DFT results

Hf5N5O2 [C2/m] | DFT-PBE | volume of the conventional unit cell: 283.4 Å³ | number of atoms in the cell: 24